Computed values

Lu₂Mn₂O₅ in Cmcm, transition: Néel; r2SCAN+U fit to orders; Curie–Weiss temperature Θ_CW from exchange parameters fitted to magnetic orderings: -119 K
HIn₂Ti₆ in P3̄m1; isotropic Eliashberg theory in r2SCAN; superconducting critical temperature T_c from the isotropic Eliashberg equations: 2.5 K
As₃Be₂KMn₂ in P4mm; DFT (r2SCAN); ρ: 4.15 g/cm^3; energy above the lowest-energy combination of other phases: 42 meV atom⁻¹; cohesive energy: 3.36 eV atom⁻¹
ClTl in Fm3̄m; DFT (r2SCAN); electronic dielectric constant: 4.05; lowest zone-center optical phonon frequency: 75 cm-1; highest Γ-point phonon frequency including LO–TO splitting: 161 cm-1; vs measured: ClTl (Pm-3m): electronic permittivity 5.1 (table mostly at 300 K)